Computed values

Within r2SCAN, against HSE06's band edges, Mo substituting for In in SrIn2O4 (space group Pnma) is found to have a defect donor level below the conduction band edge of 0.21 eV and a depth ΔE of the deepest defect level from the closer of Ec and Ev of 1.55 eV.